Compound; Symmetry; System; Functional; Remark; Result
YRhO3; Pnma; -; r2SCAN meta-GGA; -; "rms displacement u_rms of O along [100] at T = 298 K 0.074 Å; rms vibrational amplitude of O in the b direction at 298 K 0.085 Å; u_rms of O along c at 298 K 0.077 Å"
Sc4ZrN4; I4/m, no. 87; -; r2SCAN meta-GGA; -; B_0 177 GPa
Ce3PdPt2InSn2; Amm2, no. 38; -; r2SCAN meta-GGA; -; "size of the In NMR quadrupolar coupling C_Q 104 MHz; highest-frequency In NQR line 17.3 MHz; principal component of the electric field gradient at the tin site 11.0 ×10²¹ V/m²; asymmetry parameter of the electric field gradient at Sn 0.70"
SrBiO3; R-3c; electrons; r2SCAN+SOC; The undoped crystal's own electrons and holes change the coefficient by 10 μV/K or more up to 10²¹ per cm³ at 300 K, up to 10²¹ at 600 K and up to 10²¹ at 900 K, and the second set's often at heavier doping and lower temperature too. Those values, of which some even have their sign reversed, hang on the overlap, and on giving electrons and holes the same relaxation time. r2SCAN can close a real gap. HSE06 gives these bands no gap; "600 K Seebeck coefficient when doped to 1e+18 carriers per cubic centimeter 7 uV/K; 600 K Seebeck coefficient when doped to 1e+19 carriers per cubic centimeter 7 uV/K; 600 K Seebeck coefficient when doped to 1e+20 carriers per cubic centimeter 7 uV/K; 600 K Seebeck coefficient when doped to 1e+21 carriers per cubic centimeter 3 uV/K"
Sr2LaV3O9; C2/m, no. 12; -; r2SCAN+U; -; electron effective mass m* 1.50 mₑ
TiV2CN2; P3m1, no. 156; -; r2SCAN+rVV10; -; formation energy per atom -1.05 eV per atom
Ti2Pd4Cu3; C2/m; -; r2SCAN meta-GGA; -; "principal component of the electric field gradient at the titanium site 1.81 ×10²¹ V/m²; asymmetry parameter of the electric field gradient at Ti 0.41; size of the Ti NMR quadrupolar coupling C_Q 10.8 MHz; highest-frequency Ti NQR line 2.28 MHz"
Sr2RuRhGe2; P-4m2, no. 115; -; r2SCAN meta-GGA; -; B_0 46 GPa